## Sb2O2(SO4) (space group C2)
G₀W₀@r2SCAN, before the exciton results
calculated fundamental gap from G0W0 without electron–hole interaction: 6.02 eV

## MgMoO$_4$ (magnesium molybdate) (space group P3$_1$21)
G₀W₀@r2SCAN, before the exciton results
calculated fundamental gap from G0W0 without electron–hole interaction: 7.89 eV

## W$_2$PSe$_4$Cl$_3$ (space group R3)
G₀W₀@r2SCAN, before the exciton results
calculated fundamental gap from G0W0 without electron–hole interaction: 2.08 eV

## LiZn$_2$AlS$_4$ (space group I$\bar{4}$)
G₀W₀@r2SCAN, before the exciton results
calculated fundamental gap from G0W0 without electron–hole interaction: 4.71 eV